DFT results

Compound & Symmetry & Theory & Result \\
\hline
GaReZn4 & F-43m, no. 216 & DFT-PBE & unit cell volume (24 atoms) 348.7 Å³ \\
Cd8Ag & I4/mmm, no. 139 & DFT-r2SCAN & cell volume 376.6 Å³; number of atoms in the cell 18 \\
NiCaC2 & P41, no. 76 & DFT-PBE & unit cell volume (Z = 4) 203.4 Å³; volume per atom 12.71 Å³ \\
InGaSbBi & R3m & DFT-PBEsol & conventional cell volume (hexagonal axes) 397.9 Å³; number of atoms in the cell 12; volume per atom 33.16 Å³ \\
In2Ba & P6/mmm, no. 191 & MS-B86bl & conventional cell volume 110.0 Å³; number of atoms in the cell 3; volume per atom 36.66 Å³ \\
Sn2Rb2S3 & I213, no. 199 & r²SCAN+rVV10 & unit-cell volume 983.9 Å³; number of atoms in the cell 28 \\
SrCaNBr & P63mc & DFT-PBEsol & volume of the unit cell (8 atoms) 173.9 Å³ \\
In2BeSiN4 & I-42m, no. 121 & r²SCAN+D3(BJ) & conventional cell volume (16 atoms) 185.1 Å³ \\
PtAl & P4/mmm, no. 123 & r²SCAN-L & cell volume V 29.13 Å³; number of formula units Z 1 \\
Mo4V6TiHf3 & Cm, no. 8 & DFT-HSE06 & cell volume 441.1 Å³; number of formula units Z 2 \\
PtSc4Sb4 & P-43m, no. 215 & DFT-r2SCAN & cell volume V 223.2 Å³; number of atoms in the cell 9; volume per atom 24.80 Å³ \\
FeMnBi2O6 & Pc, no. 7 & r²SCAN+U+rVV10 & conventional cell volume 248.2 Å³; number of formula units Z 2 \\
CuAu-type InCuSe2 & - & DFT-r2SCAN & volume of the unit cell (4 atoms) 98.29 Å³ \\
PbRa4Te5 & I4/mmm, no. 139 & r²SCAN+rVV10 & conventional cell volume 891.8 Å³; number of atoms in the cell 20 \\
monoclinic ZrO2 & P21/c & r²SCAN, at 300 K with vibrations & volume of the conventional unit cell 143.0 Å³; number of atoms in the cell 12; volume per atom 11.92 Å³ \\
AlTi2N & R-3m, no. 166 & DFT-PBEsol & unit cell volume (hexagonal axes) 155.8 Å³; number of formula units Z 3; volume per atom 12.98 Å³ \\
Ti4Ge3N8 & R-3m, no. 166 & DFT-r2SCAN & volume of the conventional unit cell (hexagonal axes) 471.6 Å³; number of formula units Z 3; volume per atom 10.48 Å³ \\
AuAlTeSe & Pmm2 & PBEsol+D3(BJ) & conventional cell volume (Z = 1) 89.14 Å³; volume per atom 22.29 Å³ \\
IrLaP & I41md, no. 109 & HSE12s & unit-cell volume (12 atoms) 244.2 Å³ \\
Al2La2Se & R-3m, no. 166 & DFT-PBEsol & unit cell volume (hexagonal axes) 387.0 Å³; number of formula units Z 3; volume per atom 25.80 Å³ \\
ZnCdTe2 & P-4m2 & DFT-r2SCAN & unit-cell volume 254.3 Å³; number of atoms in the cell 8 \\
BiSbO3 & P41 & DFT-PBEsol & cell volume 308.8 Å³; number of formula units Z 4 \\
WCo2 & Fd-3m & SevenNet-0 (machine-learned potential) & unit cell volume 292.1 Å³; number of formula units Z 8; volume per atom 12.17 Å³ \\
PdCo & Pnma, no. 62 & DFT-PBEsol & unit cell volume 101.6 Å³; number of formula units Z 4 \\